First-principles data

## Mg2CoIrGe2 (Ibam)
r2SCAN results
field gradient Vzz (Mg): -1.36 ×10²¹ V/m²
field gradient's asymmetry (Mg): 0.01
quadrupole coupling size (Mg): 6.56 MHz
highest NQR line (Mg): 1.97 MHz
field gradient Vzz (Co): -2.23 ×10²¹ V/m²
field gradient's asymmetry (Co): 0.65

## Ti3Ni2Pd2Sb4 (Pm)
r2SCAN results
energy of formation: -0.51 eV/atom

## 6H-ZnS, lithium dopant on a zinc site, site 2a: 0 0 0
DD-RSH-CAM results
remark: further charges may be stable
zero phonon line (electron capture at charge 0): 3.46 eV
relaxation energy (electron capture at charge 0): 0.22 eV
mean phonon energy (electron capture at charge 0): 41 meV
lower bound on the Huang Rhys factor (electron capture at charge 0): 5.3
classical barrier to nonradiative capture (electron capture at charge 0): 12.16 eV
emission peak if radiative (electron capture at charge 0): 3.25 eV

## C24H20N4 (I-42m)
r²SCAN+rVV10 results
electron mass (in the ab plane): 8.3 m_e
electron mass (along c): 12 m_e

## Pb6HgSe7 (I4/mmm)
mBEEF results
computed smallest direct gap: 0.866 eV

## Rb3Y3TiSe8 (R-3m)
r²SCAN+rVV10 shifted to the HSE06 gap results
computed onset above band gap: 0.08 eV
onset of direct absorption at 10 per μm: 2.34 eV
direct absorption at 589 nm: 7.2 per μm
efficiency of an ideal solar cell 0.5 μm thick by direct absorption: 25.2 %

## La2Pd (R-3m)
WC results
density of states within about 0.4 eV of the Fermi level: 1.196 states/eV per atom

## BaTiO3 (I4/m)
PBEsol results
hole mass (harmonic mean over directions): 2.203 m_e

## Pb2UTeO8 (P21/c)
r²SCAN shifted to the HSE06 gap results
refractive index at long wavelengths: 2.11
electronic permittivity: 4.47
refractive index at 589 nm: 2.17
birefringence at long wavelengths: 0.106
birefringence at 589 nm: 0.103
Abbe number: 26

## CrPSeS3 (C2/m), at 600 K
r²SCAN+rVV10 results
median free path (heat carriers): 35 nm
median speed (heat carriers): 2.6 km/s
median lifetime (heat carriers): 12 ps

## Cu2MgSiTe4 (I-4)
r²SCAN+rVV10 results
volume: 27.5 Å³/atom

## C6H4Cu2N4S2 (P21/c), holes
r²SCAN + spin-orbit coupling results
remark: The undoped crystal's own electrons and holes change the coefficient by 10 μV/K or more up to 10¹⁹ per cm³ at 900 K, and the second set's often at heavier doping and lower temperature too. Those values hang on the gap, and on giving electrons and holes the same relaxation time. r2SCAN usually makes a gap too narrow. HSE06 gives these bands a gap of 2.05 eV
highest power factor over relaxation time (300 K): 13 ×10¹⁰ W/(m K² s)
highest power factor over relaxation time (600 K): 30 ×10¹⁰ W/(m K² s)
highest power factor over relaxation time (900 K): 39 ×10¹⁰ W/(m K² s)